DFT results

- Hf2TiC2N (space group P3m1): GGA-PBEsol minimum optical phonon frequency ω_min at the Γ point (imaginary modes negative) 117.2 1/cm, phonon resistivity ρ_ph perpendicular to c at T = 300 K 13.26 uOhm cm, phonon-limited resistivity along the c axis at 300 K 18.01 uOhm cm, electron-phonon coupling strength λ 0.332, 300 K electron mean free path 10.24 nm
- MgCu7O8 (space group Pm): MACE-MPA-0 (machine-learned potential) minimum optical phonon frequency ω_min at the Γ point (imaginary modes negative) 41.05 1/cm
- Rh3Cu (space group P-6m2): PET-OMAD-S (machine-learned potential) minimum optical phonon frequency ω_min at the Γ point (imaginary modes negative) 98.98 1/cm
- antifluorite Li2Se (space group Fm-3m): GGA-PBEsol minimum optical phonon frequency ω_min at the Γ point (imaginary modes negative) 288.1 1/cm, κ_l,avg (300 K) 11.08 W/(m K), mean κ_lat of the monoisotopic crystal at T = 300 K 12.11 W/(m K)
- ZrRuPtSi2 (space group I-4m2): PET-OMat-S (machine-learned potential) minimum optical phonon frequency ω_min at the Γ point (imaginary modes negative) 87.23 1/cm
- RbLiO (rubidium lithium oxide) (space group P4/nmm): PET-OMAD-S (machine-learned potential) (remark: doubtful: it relaxed to a cell whose proportions differ from the given one's by over 8%) minimum optical phonon frequency ω_min at the Γ point (imaginary modes negative) 55.79 1/cm
- B1 columbium carbide, (111) plane strained biaxially by +1.6%: MEAM (force field) minimum optical phonon frequency ω_min at the Γ point (imaginary modes negative) 513.4 1/cm
- cubic rhenium(VI) oxide, external pressure of 10 GPa: SevenNet-0 (machine-learned potential) minimum optical phonon frequency ω_min at the Γ point (imaginary modes negative) 107.1 1/cm